Task: estimate the SOGGA result for HfNbCSn [P-3m1].
Answer: unit cell volume 128.6 Å³ and number of atoms in the cell 8

Q: What does r²SCAN give for RhPt2Sn [P4/mmm]?
A: The cell volume is 63.37 Å³ and the number of formula units Z is 1.

Task: estimate the LDA result for Nb4SiSb4 [I4/m].
Answer: cell volume 353.5 Å³ and number of atoms in the cell 18

Task: estimate the Stillinger-Weber (force field) result for Cd8Te3SSe4 [R3m].
Answer: cell volume V (hexagonal axes) 1419 Å³ and number of formula units Z 3